Computed values

At the DFT (r2SCAN) level, terbium aluminum boride (TbAlB$_4$) [No. 65] shows a r2SCAN electron-phonon resistivity at 300 K in the lowest-resistivity direction of 6.39 μΩ cm, a resistivity ratio of the least conductive to the most conductive direction at the r2SCAN level of 3.19, a phonon-limited resistivity at 77 K from the Ziman formula (r2SCAN) of 0.65 μΩ cm, a phonon-limited temperature coefficient of resistivity α (300 K) of 0.535 % per K, a Drude relaxation time at 300 K (r2SCAN) of 23.6 fs and a Drude plasma frequency calculated with r2SCAN of 4.30 eV.